Computed values

## stannite-type Cu2CdSiTe4, (100) biaxial strain, ε = -3%
r²SCAN results
energy relative to the unstrained cell: 11.16 meV/atom
mean in-plane stress, positive in tension: -2.371 GPa

## KInC2O6 [R-3], +0.8% biaxial strain in the (0001) plane
TM results
energy relative to the unstrained cell: 0.435 meV/atom
mean in-plane stress, positive in tension: 0.820 GPa